First-principles data

RPBE run on Ti2Ta3Mo4(110) surface (I4/mmm), slab: large finished: DFT-RPBE CO adsorption energy = -2.36 eV
RPBE run on Rh2TiSn(111) surface (P4/mmm), slab: large finished: DFT-RPBE CO adsorption energy = -0.89 eV